{"formula": "rhombohedral Hg26SiCS26", "sg": "R3m, #160", "xc": "HSEsol", "unit cell volume (hexagonal axes, Z = 3) [Å³]": 3951, "volume per atom [Å³]": 24.39}
{"formula": "tetragonal V4CrCo", "sg": "P4/mmm, #123", "xc": "r2SCAN", "unit cell volume (Z = 1) [Å³]": 75.36}
{"formula": "ZnPb2S2Se", "sg": "C2", "xc": "LDA", "unit cell volume (12 atoms) [Å³]": 281.5}
{"formula": "Tl4Ta2S11", "sg": "P-1", "xc": "r2SCAN+rVV10", "unit cell volume [Å³]": 865.3, "number of atoms in the cell": 34, "volume per atom [Å³]": 25.45}